Computed values

Formula	Symmetry	System	Theory	Remark	Result
Fe<sub>2</sub>VNb	#123	-	PBEsol+DMFT	-	max. long-lived d moment (PM state) 0.317 μB; largest instantaneous d-shell magnetic moment 1.815 μB; QP mass enhancement 1.437
Ca<sub>3</sub>BPO<sub>3</sub>	#194	-	DFT (r2SCAN)	doubtful	effective mass of electrons 0.92 mₑ
HgPuS<sub>2</sub>O<sub>8</sub>	#12	-	r²SCAN+rVV10	-	magnetic polarization J 0.23 T; spin polarization P at the Fermi energy 100 %
CuNi	#156	P = 8 GPa	MEAM (force field)	-	mean atomic volume 10.9 A^3/atom
AlPd<sub>2</sub>Ti	#194	-	MS-PBEl	-	calculated electronic band gap 0.00 eV
(110) Au<sub>3</sub>La<sub>3</sub>Sb<sub>4</sub> surface	#220	terminated by half a plane of Sb, with LaAu beneath	r²SCAN+rVV10	-	surface formation energy 1.15 J/m2
LiCN	Pnma	+3.6% shear strain between [001] and [010]	DFT (r2SCAN)	-	strain energy 0.477 meV atom⁻¹; shearing stress 0.143 GPa
SnRaO<sub>3</sub>	#221	-	r²SCAN + SOC	-	valence-band spin-orbit splitting Δ<sub>SO</sub> 0.018 eV; spin splitting of the valence band 0.00 meV; valence-band spin-splitting strength α<sub>v</sub> 0.00 eV Å; conduction band spin-splitting energy 0.00 meV; conduction-band spin-splitting coefficient α 0.00 eV Å
TlRbO<sub>2</sub>	#166	-	DFT (r2SCAN)	-	√⟨u²⟩ per Cartesian component for Rb at 0 K 0.047 Å; √⟨u²⟩ per Cartesian component for Tl at 0 K 0.031 Å; √⟨u²⟩ per Cartesian component for O at 0 K 0.061 Å
Mg<sub>3</sub>Ba<sub>2</sub>F<sub>10</sub>	#12	-	DFT (r2SCAN)	-	frequency of the strongest IR mode 450 cm-1; integrated intensity of the strongest infrared absorption band 378 km/mol; total IR intensity 3786 km/mol; highest longitudinal-optic (LO) polar mode frequency 570 cm-1
KPF6	R-3	holes	r²SCAN + SOC	The holes are so heavy that they may hop rather than move in bands, which the calculation assumes	maximum power factor divided by relaxation time at 300 K 8.0 ×10¹⁰ W/(m K² s); maximum power factor divided by relaxation time at 600 K 10 ×10¹⁰ W/(m K² s); maximum power factor divided by relaxation time at 900 K 9.3 ×10¹⁰ W/(m K² s)
CsK2TaPo4	I-42m	-	r²SCAN+rVV10 shifted to the HSE06 gap	-	calculated onset–gap separation (E<sub>onset</sub> − E<sub>gap</sub>) 0.05 eV; energy at which direct absorption first reaches 10 per micrometre 2.16 eV; linear absorption coefficient (direct transitions, 589 nm) 8.9 per μm; ideal solar cell efficiency η (thickness L = 0.5 μm, direct absorption) 28.8 %
Pa6NCl15	Im-3m	-	r²SCAN+rVV10	-	E<sub>hull</sub> 106 meV atom⁻¹; atomisation energy per atom 5.04 eV/atom; ρ 5.55 g/cm^3; energy of formation including the spin-orbit interaction -2.055 eV/atom
Ta<sub>2</sub>ScS<sub>6</sub>	#12	-	r²SCAN+rVV10	-	ρ 5.35 g/cm^3; energy relative to competing phases 23 meV atom⁻¹; atomisation energy per atom 5.78 eV/atom; density of states at the Fermi energy 0.36 per eV per atom
Cr<sub>3</sub>Li<sub>3</sub>SiO<sub>8</sub>	#166	-	r²SCAN + SOC	-	MAE density 0.24 MJ/m³; E<sub>MAE</sub> 0.067 meV per magnetic atom
SmCN<sub>2</sub>Cl	#11	-	DFT (r2SCAN)	4f levels left out	E<sub>hull</sub> 0.0 meV atom⁻¹; ρ 5.05 g/cm^3
InCu<sub>2</sub>Sc	#194	-	DFT (r2SCAN)	-	Sc 3d orbital occupancy per atom 1.9; normalized first moment of the occupied Sc 3d projected density of states about E<sub>F</sub> -1.97 eV; Cu 3d orbital occupancy per atom 9.7; normalized first moment of the occupied Cu 3d projected density of states about E<sub>F</sub> -3.31 eV; In 5s orbital occupancy per atom 1.3; normalized first moment of the occupied In 5s projected density of states about E<sub>F</sub> -6.17 eV
IrLaSb	#62	-	DFT (r2SCAN)	-	E<sub>form</sub> -0.99 eV/atom
Al<sub>5</sub>Ni<sub>3</sub>	#12	-	optPBE-vdW	-	E<sub>form</sub> -0.42 eV/atom
Cu<sub>2</sub>SrSi<sub>2</sub>	#139	-	DFT (r2SCAN)	-	magnetization M 0.00 μB per atom
C<sub>18</sub>H<sub>6</sub>F<sub>18</sub>N<sub>2</sub>	#2	-	r²SCAN+rVV10	-	electron effective mass along a direction 2° from [100] 1.7 mₑ; electron effective mass along b 5.0 mₑ
ZnNiFe<sub>2</sub>C	#123	in the unit cell of Fe<sub>2</sub>NiZnN	DFT-PBEsol	-	S-wave velocity of the polycrystalline material 3.463 km/s; Debye temperature from elastic constants 528.4 K
TlLiKSb	#160	-	rSCAN	-	hole effective mass m<sub>h</sub>* harmonically averaged over directions 0.432 mₑ
(110) InHgKCs<sub>2</sub>TeS<sub>3</sub> surface	#14	-	DFT (r2SCAN)	-	surface formation energy 0.17 J/m2
(010) In<sub>2</sub>PAs surface	#31	17.0 Å thin film	HISS	-	surface ionization potential (IP) 5.55 eV
Al<sub>4</sub>Cu<sub>2</sub>Sc<sub>3</sub>	#12	-	DFT (r2SCAN)	-	EFG tensor eigenvalue V<sub>zz</sub> for Cu 3.44 ×10²¹ V/m²; electric field gradient asymmetry η at the copper nucleus 0.26; magnitude of the Cu quadrupole coupling constant 18.3 MHz; position of the highest-frequency peak in the copper NQR spectrum 9.25 MHz
amorphous Zn46In31Zr23 oxide	-	-	r²SCAN+rVV10	a learned potential made the glass	mass density 6.06 g/cm^3
LiTlZnBr4	P21/m	-	r²SCAN+rVV10	-	E<sub>hull</sub> 34 meV atom⁻¹; atomisation energy per atom 2.83 eV/atom; ρ 4.96 g/cm^3; energy of formation including the spin-orbit interaction -1.150 eV/atom
FeMn<sub>2</sub>V<sub>8</sub>	#12	-	DFT (r2SCAN)	-	E<sub>form</sub> -0.03 eV/atom
Ni<sub>3</sub>Ta<sub>4</sub>	#191	-	MACE-MPA-0 (machine-learned potential)	-	lowest optical phonon frequency at Γ (imaginary shown as negative) 72.13 cm-1
Zn<sub>3</sub>Rh<sub>2</sub>NiMg<sub>3</sub>	#189	-	DFT (r2SCAN)	metallic, and in good metals electrons carry most of the heat	ratio of bulk to shear moduli (K/G) 2.96; longitudinal sound velocity v<sub>L</sub> 4.81 km/s; transverse elastic wave velocity v<sub>t</sub> 2.32 km/s; average sound velocity 2.61 km/s; T<sub>D</sub> 317 K; κ<sub>L</sub>,min 0.87 W/mK
C14H18Cl2CrN2	P-1	-	r²SCAN+rVV10 shifted to the HSE06 gap	-	RI at 589 nm (vibration direction 31° from b) 1.61; real part of the refractive index at 589 nm with the electric field 50° off the a axis 1.82; real part of the refractive index at 589 nm with the electric field 46° off the a axis 1.83